1. rutile CrO2 (P42/mnm): r²SCAN+U, harmonic, at constant volume harmonic heat capacity at 298 K by r2SCAN+U 53.1 J/(mol K)